Simulation summary

Crystal; Space group; Case; Theory; Remark; Result
AgScCr2O8·2H2O; P-1, no. 2; hole carriers; r2SCAN+SOC; "The undoped crystal's own electrons and holes change the coefficient by 10 μV/K or more up to 10¹⁸ per cm³ at 900 K, and the second set's often at heavier doping and lower temperature too. Those values hang on the gap, and on giving electrons and holes the same relaxation time. r2SCAN usually makes a gap too narrow. HSE06 gives these bands a gap of 2.81 eV; The holes are so heavy that they may hop rather than move in bands, which the calculation assumes"; "Seebeck coefficient (1e+18 cm⁻³ doping, 300 K) 703 μV/K; Seebeck coefficient (1e+19 cm⁻³ doping, 300 K) 505 μV/K; Seebeck coefficient (1e+20 cm⁻³ doping, 300 K) 308 μV/K; Seebeck coefficient (1e+21 cm⁻³ doping, 300 K) 124 μV/K"
Rb2PbO3; Cmc21, no. 36; hole carriers; r2SCAN+SOC; The holes are so heavy that they may hop rather than move in bands, which the calculation assumes; "Seebeck coefficient (1e+18 cm⁻³ doping, 300 K) 784 μV/K; Seebeck coefficient (1e+19 cm⁻³ doping, 300 K) 585 μV/K; Seebeck coefficient (1e+20 cm⁻³ doping, 300 K) 388 μV/K; Seebeck coefficient (1e+21 cm⁻³ doping, 300 K) 199 μV/K"
MgCdSe2; Cm; electrons; r2SCAN+SOC; -; "Seebeck coefficient (1e+18 cm⁻³ doping, 300 K) -270 μV/K; Seebeck coefficient (1e+19 cm⁻³ doping, 300 K) -104 μV/K; Seebeck coefficient (1e+20 cm⁻³ doping, 300 K) -27 μV/K"
natroxalate (Na2C2O4); -; hole carriers; HSE06+SOC; -; "Seebeck coefficient (1e+18 cm⁻³ doping, 300 K) 804 μV/K; Seebeck coefficient (1e+19 cm⁻³ doping, 300 K) 605 μV/K; Seebeck coefficient (1e+20 cm⁻³ doping, 300 K) 407 μV/K; Seebeck coefficient (1e+21 cm⁻³ doping, 300 K) 212 μV/K"
Ca3SnH2; Cmcm, no. 63; conduction-band electrons; r2SCAN+SOC; The undoped crystal's own electrons and holes change the coefficient by 10 μV/K or more up to 10¹⁸ per cm³ at 600 K and up to 10¹⁹ at 900 K, and the second set's often at heavier doping and lower temperature too. Those values hang on the gap, and on giving electrons and holes the same relaxation time. r2SCAN usually makes a gap too narrow. HSE06 gives these bands a gap of 0.51 eV; "Seebeck coefficient (1e+18 cm⁻³ doping, 300 K) -372 μV/K; Seebeck coefficient (1e+19 cm⁻³ doping, 300 K) -184 μV/K; Seebeck coefficient (1e+20 cm⁻³ doping, 300 K) -55 μV/K"
SrYCuSe3; Cmcm, no. 63; conduction-band electrons; r2SCAN+SOC; -; "Seebeck coefficient (1e+18 cm⁻³ doping, 300 K) -450 μV/K; Seebeck coefficient (1e+19 cm⁻³ doping, 300 K) -256 μV/K; Seebeck coefficient (1e+20 cm⁻³ doping, 300 K) -93 μV/K; Seebeck coefficient (1e+21 cm⁻³ doping, 300 K) -25 μV/K"
Zr3Pd4As4; Pm, no. 6; hole carriers; r2SCAN+SOC; The undoped crystal's own electrons and holes change the coefficient by 10 μV/K or more up to 10²⁰ per cm³ at 300 K, up to 10²¹ at 600 K and up to 10²¹ at 900 K, and the second set's often at heavier doping and lower temperature too. Those values, of which some even have their sign reversed, hang on the overlap, and on giving electrons and holes the same relaxation time. r2SCAN can close a real gap. HSE06 gives these bands no gap; "Seebeck coefficient (1e+18 cm⁻³ doping, 300 K) -3 μV/K; Seebeck coefficient (1e+19 cm⁻³ doping, 300 K) -3 μV/K; Seebeck coefficient (1e+20 cm⁻³ doping, 300 K) 1 μV/K; Seebeck coefficient (1e+21 cm⁻³ doping, 300 K) 27 μV/K"
AsOF; Cc, no. 9; hole carriers; HSE06+SOC; -; "Seebeck coefficient (1e+18 cm⁻³ doping, 300 K) 660 μV/K; Seebeck coefficient (1e+19 cm⁻³ doping, 300 K) 462 μV/K; Seebeck coefficient (1e+20 cm⁻³ doping, 300 K) 264 μV/K; Seebeck coefficient (1e+21 cm⁻³ doping, 300 K) 83 μV/K"
GaGeSb; P-3m1, no. 164; hole carriers; r2SCAN+SOC; The undoped crystal's own electrons and holes change the coefficient by 10 μV/K or more up to 10²⁰ per cm³ at 300 K, up to 10²⁰ at 600 K and up to 10²⁰ at 900 K, and the second set's often at heavier doping and lower temperature too. Those values hang on the overlap, and on giving electrons and holes the same relaxation time. r2SCAN can close a real gap; "Seebeck coefficient (1e+20 cm⁻³ doping, 300 K) 21 μV/K; Seebeck coefficient (1e+21 cm⁻³ doping, 300 K) 26 μV/K"
Ba2SrSnS4; Imma, no. 74; hole carriers; HSE06+SOC; -; "Seebeck coefficient (1e+18 cm⁻³ doping, 300 K) 619 μV/K; Seebeck coefficient (1e+19 cm⁻³ doping, 300 K) 421 μV/K; Seebeck coefficient (1e+20 cm⁻³ doping, 300 K) 234 μV/K; Seebeck coefficient (1e+21 cm⁻³ doping, 300 K) 92 μV/K"
La2TeS2; P-3m1, no. 164; hole carriers; r2SCAN+SOC; -; "Seebeck coefficient (1e+18 cm⁻³ doping, 300 K) 460 μV/K; Seebeck coefficient (1e+19 cm⁻³ doping, 300 K) 272 μV/K; Seebeck coefficient (1e+20 cm⁻³ doping, 300 K) 135 μV/K; Seebeck coefficient (1e+21 cm⁻³ doping, 300 K) 68 μV/K"
NaPdPS4; I4/mcm, no. 140; conduction-band electrons; r2SCAN+SOC; -; "Seebeck coefficient (1e+18 cm⁻³ doping, 300 K) -542 μV/K; Seebeck coefficient (1e+19 cm⁻³ doping, 300 K) -346 μV/K; Seebeck coefficient (1e+20 cm⁻³ doping, 300 K) -168 μV/K; Seebeck coefficient (1e+21 cm⁻³ doping, 300 K) -48 μV/K"
ScInS3; P21/m, no. 11; conduction-band electrons; r2SCAN+SOC; -; "Seebeck coefficient (1e+18 cm⁻³ doping, 300 K) -589 μV/K; Seebeck coefficient (1e+19 cm⁻³ doping, 300 K) -393 μV/K; Seebeck coefficient (1e+20 cm⁻³ doping, 300 K) -209 μV/K; Seebeck coefficient (1e+21 cm⁻³ doping, 300 K) -73 μV/K"
Tb3WB7; Cmcm, no. 63; conduction-band electrons; r2SCAN+SOC; The undoped crystal's own electrons and holes change the coefficient by 10 μV/K or more up to 10²¹ per cm³ at 300 K, up to 10²¹ at 600 K and up to 10²¹ at 900 K, and the second set's often at heavier doping and lower temperature too. Those values hang on the overlap, and on giving electrons and holes the same relaxation time. r2SCAN can close a real gap. In the DFT code and without spin-orbit coupling, HSE06 gives these bands no gap; "Seebeck coefficient (1e+18 cm⁻³ doping, 300 K) -14 μV/K; Seebeck coefficient (1e+19 cm⁻³ doping, 300 K) -15 μV/K; Seebeck coefficient (1e+20 cm⁻³ doping, 300 K) -22 μV/K; Seebeck coefficient (1e+21 cm⁻³ doping, 300 K) -31 μV/K"
As2Se3; P-1, no. 2; conduction-band electrons; HSE06+SOC; -; "Seebeck coefficient (1e+18 cm⁻³ doping, 300 K) -506 μV/K; Seebeck coefficient (1e+19 cm⁻³ doping, 300 K) -310 μV/K; Seebeck coefficient (1e+20 cm⁻³ doping, 300 K) -130 μV/K; Seebeck coefficient (1e+21 cm⁻³ doping, 300 K) -22 μV/K"
CaZn(SO4)2; C2/m, no. 12; hole carriers; r2SCAN+SOC; -; "Seebeck coefficient (1e+18 cm⁻³ doping, 300 K) 653 μV/K; Seebeck coefficient (1e+19 cm⁻³ doping, 300 K) 455 μV/K; Seebeck coefficient (1e+20 cm⁻³ doping, 300 K) 263 μV/K; Seebeck coefficient (1e+21 cm⁻³ doping, 300 K) 119 μV/K"